Calculated properties

Q: What does r2SCAN+rVV10 give for C8H16CuIN4S2 (C2/c, monoclinic)?
A: The mean atomic volume is 11 Å3/atom.